Calculated properties

| compound | space group | case | method | cubic forces at classical thermal displacements percent of harmonic | four phonon percent of heat carrying phonons scattering | tunnelling percent of conductivity |
|---|---|---|---|---|---|---|
| Hf3GeO8 | P-43m | at 600 K | r²SCAN | 16 | 10 | 16 |